Simulation summary

compound & symmetry & theory & result \\
\hline
BeAg₂SiTe₂Se₂ & C2, monoclinic & DFT (PBEsol) & volume of the unit cell (Z = 2) 390.4 Å³ \\
LiBaSb & P6₃/mmc, hexagonal & DFT (r2SCAN) & volume of the conventional unit cell 192.8 Å³; number of atoms in the cell 6 \\
Na₃MoCl₆ (sodium hexachloromolybdate(III)) & P6₃/mcm, hexagonal & r2SCAN+rVV10 & volume of the conventional unit cell (Z = 2) 531.2 Å³ \\
Ta₂Mn₃Ge & P6₃/mmc, hexagonal & DFT (r2SCAN) & conventional cell volume 167.3 Å³; number of formula units Z 2 \\
Pd3H2 & P-3m1 & DFT (PBEsol) & cell volume V (Z = 1) 48.50 Å³ \\
K₂PdS₂ & Immm, orthorhombic & DFT (PBEsol) & volume of the unit cell (10 atoms) 235.9 Å³ \\
Nb₆NiGa₂ & P6̄2m, hexagonal & DFT (r2SCAN) & conventional cell volume 150.8 Å³; number of atoms in the cell 9 \\
Sc₄C₃ & R3̄m, rhombohedral & PET-MAD-S 1.6 (machine-learned potential) & conventional cell volume (hexagonal axes) 338.5 Å³; number of formula units Z 3 \\
TlZnF₃ & Pm3̄m, cubic & DFT (r2SCAN) & cell volume 70.00 Å³; number of formula units Z 1; volume per atom 14.00 Å³ \\
InZrCu4 & F-43m & mBEEF & cell volume V 346.7 Å³; number of formula units Z 4; volume per atom 14.44 Å³ \\
Bi₂Zn₂Mn₃In₄Te₈ & Pmm2, orthorhombic & r2SCAN+rVV10 & unit cell volume (Z = 1) 630.4 Å³ \\
AlBSb₂ & R3m, rhombohedral & DFT (r2SCAN) & conventional cell volume (hexagonal axes, Z = 3) 285.9 Å³ \\
Hf₂Se (dihafnium selenide) & P6₃/mmc, hexagonal & hybrid DFT (HSE06) & cell volume (6 atoms) 125.2 Å³ \\
ZnCN2 & I-42d & DFT (r2SCAN) & unit-cell volume 417.9 Å³; number of atoms in the cell 32 \\
SrIn₃Al & I4mm, tetragonal & DFT (r2SCAN) & unit cell volume 271.8 Å³; number of atoms in the cell 10; volume per atom 27.18 Å³ \\
MgTi2W & P4/mmm & optB88-vdW & unit cell volume 70.55 Å³; number of formula units Z 1 \\
Ag3ZrSe4 & Fmm2 & DFT (PBEsol) & unit cell volume 841.7 Å³; number of formula units Z 4 \\
4H-zinc(II) sulfide & P6₃mc, hexagonal & DFT (PBE) & unit-cell volume 161.5 Å³; number of formula units Z 4 \\
vacancy-ordered double perovskite Cs2PtCl6 & Fm-3m & DFT-LDA & volume of the unit cell 951.6 Å³; number of atoms in the cell 36 \\
HfNbN₂ & P6̄m2, hexagonal & DFT (PBE) & cell volume 44.79 Å³; number of formula units Z 1 \\
Ag₂Zn₂In₂Te₃Se₃ & P1, triclinic & DFT (PBEsol) & volume of the conventional unit cell 339.8 Å³; number of atoms in the cell 12 \\
TiTa₃O₈ & Immm, orthorhombic & DFT (PBEsol) & unit cell volume 273.6 Å³; number of atoms in the cell 24; volume per atom 11.40 Å³ \\
La₂Ni₅Ga₃ & Ibam, orthorhombic & DFT (r2SCAN) & volume of the unit cell (40 atoms) 668.8 Å³ \\
VSi & P213 & DFT (PBEsol) & unit cell volume 104.2 Å³; number of formula units Z 4; volume per atom 13.02 Å³ \\
RbPdBi & P2₁3, cubic & r2SCAN+rVV10 & volume of the conventional unit cell 396.4 Å³; number of formula units Z 4 \\
hcp Re & P63/mmc & DFT (r2SCAN) & unit cell volume 29.41 Å³; number of atoms in the cell 2 \\
Mg₂GeSiSb₄ & I4̄, tetragonal & PET-OMat-S (machine-learned potential) & volume of the unit cell 508.3 Å³; number of atoms in the cell 16 \\
W₂Ta₃Ni & Cm, monoclinic & MACE-MPA-0 (machine-learned potential) & volume of the unit cell 196.8 Å³; number of formula units Z 2 \\
C₈H₁₀ & P2₁/c, monoclinic & HSE06+D3 & cell volume 628.3 Å³; number of atoms in the cell 72; volume per atom 8.727 Å³ \\
HfTiPd₆ & P6₃/mmc, hexagonal & DFT (r2SCAN) & unit cell volume 244.8 Å³; number of formula units Z 2 \\
FePdNi & C2/m, monoclinic & HISS & unit cell volume 165.5 Å³; number of formula units Z 4 \\
Co5B2P & I4/mcm & DFT (r2SCAN) & volume of the conventional unit cell (Z = 4) 292.2 Å³; volume per atom 9.130 Å³ \\